First-principles data

| Formula | Symmetry | System | Functional | Softest optical mode frequency at q = 0 (negative if unstable) [1/cm] |
|---|---|---|---|---|
| Hg1 Pb3 Se3 Te1 | R3m | 6 GPa | GGA-PBEsol | 29.50 |